{"compound": "NiCu4Zn", "space_group": "C2", "method": "r2SCAN", "cell volume V (24 atoms) [Å³]": 276.2, "volume per atom [Å³]": 11.51}
{"compound": "trigonal IrPbCsH6", "space_group": "No. 156", "method": "PBEsol", "volume of the conventional unit cell (Z = 1) [Å³]": 134.9}
{"compound": "NiAs-type MnSb", "space_group": "P63/mmc", "method": "PBEsol", "cell volume V [Å³]": 75.27, "number of atoms in the cell": 4}
{"compound": "HfSi2C3", "space_group": "I-4m2", "method": "PBEsol", "unit-cell volume (Z = 2) [Å³]": 144.5}
{"compound": "trigonal MnTlAsI6", "space_group": "No. 149", "method": "r2SCAN+U+rVV10", "cell volume (9 atoms) [Å³]": 352.5}
{"compound": "rhombohedral B4NP3", "space_group": "No. 160", "method": "r2SCAN", "volume of the conventional unit cell (hexagonal axes, 24 atoms) [Å³]": 247.0, "volume per atom [Å³]": 10.29}
{"compound": "rhombohedral AlMg4SbTe4", "space_group": "No. 160", "method": "r2SCAN", "cell volume V (hexagonal axes) [Å³]": 985.8, "number of atoms in the cell": 30, "volume per atom [Å³]": 32.86}
{"compound": "cubic MnTe (manganese telluride)", "space_group": "No. 225", "method": "PBEsol", "cell volume V [Å³]": 174.6, "number of formula units Z": 4}
{"compound": "orthorhombic Pd5Ta", "space_group": "No. 65", "method": "r2SCAN", "cell volume V [Å³]": 182.0, "number of atoms in the cell": 12}
{"compound": "tetragonal Mg2PbSiBi4", "space_group": "No. 82", "method": "HSE06", "volume of the unit cell (Z = 2) [Å³]": 575.1}
{"compound": "tetragonal HgLa2GeO6", "space_group": "No. 123", "method": "WC", "conventional cell volume (10 atoms) [Å³]": 136.4}
{"compound": "tetragonal In2Au4Sr", "space_group": "No. 139", "method": "N12", "unit cell volume [Å³]": 297.9, "number of formula units Z": 2, "volume per atom [Å³]": 21.28}
{"compound": "rhombohedral Y3TbLi4S8", "space_group": "No. 166", "method": "r2SCAN", "unit cell volume (hexagonal axes) [Å³]": 982.6, "number of formula units Z": 3}
{"compound": "monoclinic PdSr4Ba", "space_group": "No. 12", "method": "r2SCAN", "unit cell volume (Z = 4) [Å³]": 1177}
{"compound": "trigonal CdRbSbCl6", "space_group": "No. 149", "method": "MACE-MPA-0 (machine-learned potential)", "unit cell volume [Å³]": 314.7, "number of formula units Z": 1}
{"compound": "hexagonal W (tungsten)", "space_group": "No. 194", "method": "EAM (force field)", "remark": "doubtful: it relaxed to a cell whose proportions differ from the given one's by over 8%", "unit-cell volume [Å³]": 35.02, "number of atoms in the cell": 2, "volume per atom [Å³]": 17.51}
{"compound": "ScHf2In3", "space_group": "Cmmm", "method": "PET-MAD-S 1.6 (machine-learned potential)", "unit cell volume [Å³]": 257.4, "number of atoms in the cell": 12}
{"compound": "monoclinic AlAgCu", "space_group": "No. 10", "method": "r2SCAN", "cell volume [Å³]": 348.5, "number of formula units Z": 8, "volume per atom [Å³]": 14.52}
{"compound": "orthorhombic AuAg3Ca4P4", "space_group": "No. 44", "method": "LDA", "unit-cell volume (24 atoms) [Å³]": 468.0}
{"compound": "8H hexagonal perovskite Ta3Ba4LiO12", "method": "PBE0", "unit cell volume (Z = 2) [Å³]": 555.6, "volume per atom [Å³]": 13.89}
{"compound": "CoNbF6", "space_group": "I4/m", "method": "r2SCAN+U", "volume of the conventional unit cell [Å³]": 423.7, "number of atoms in the cell": 32}
{"compound": "SrFeRuO6", "space_group": "P-31m", "method": "SevenNet-0 (machine-learned potential)", "unit cell volume (Z = 2) [Å³]": 246.4}
{"compound": "orthorhombic RuTa5", "space_group": "No. 65", "method": "GAM", "unit-cell volume (12 atoms) [Å³]": 208.3, "volume per atom [Å³]": 17.36}
{"compound": "monoclinic Mo3TaS5Se3", "space_group": "No. 6", "method": "PBE+D3(BJ)", "cell volume [Å³]": 222.1, "number of formula units Z": 1}
{"compound": "orthorhombic RbIO2F2 (rubidium difluoroiodate)", "space_group": "No. 29", "method": "r2SCAN+rVV10", "volume of the unit cell [Å³]": 431.0, "number of formula units Z": 4}
{"compound": "tetragonal IrThI", "space_group": "No. 129", "method": "r2SCAN", "volume of the unit cell (6 atoms) [Å³]": 183.5, "volume per atom [Å³]": 30.59}
{"compound": "tetragonal GaFe9Sc2", "space_group": "No. 123", "method": "PET-OMat-S (machine-learned potential)", "volume of the unit cell (Z = 1) [Å³]": 159.1}
{"compound": "tetragonal ordered Cs0.6K0.4Cl", "space_group": "No. 123", "method": "LDA", "volume of the unit cell (10 atoms) [Å³]": 285.7}
{"compound": "Ru2CuNiAl4", "space_group": "P4mm", "method": "r2SCAN+rVV10", "unit cell volume [Å³]": 102.2, "number of formula units Z": 1, "volume per atom [Å³]": 12.77}
{"compound": "Mo3Co2Cu3", "space_group": "R32", "method": "r2SCAN", "remark": "doubtful: a missing or small moment may come from starting with too little spin, or none", "unit-cell volume (hexagonal axes, Z = 3) [Å³]": 312.1, "volume per atom [Å³]": 13.01}
{"compound": "cubic CuAt", "space_group": "No. 216", "method": "r2SCAN", "unit cell volume (8 atoms) [Å³]": 242.4, "volume per atom [Å³]": 30.30}
{"compound": "monoclinic Ga4Zn3Ge3N10", "space_group": "No. 4", "method": "HSE06", "conventional cell volume [Å³]": 454.4, "number of atoms in the cell": 40, "volume per atom [Å³]": 11.36}